Computed values

With r2SCAN, we obtain for Ir5Pt3 in P4/mmm (pressurized to 7.5 GPa) a unit-cell parameter a of 2.722 angstrom, a lattice parameter c of 15.45 angstrom, a crystallographic density D_x of 22.43 g/cm³, a ⟨d_NN⟩ of 2.684 angstrom, a shortest bond length from Ir to its first coordination sphere of 2.646 angstrom and a maximum distance from Ir to its first-shell neighbors of 2.771 angstrom.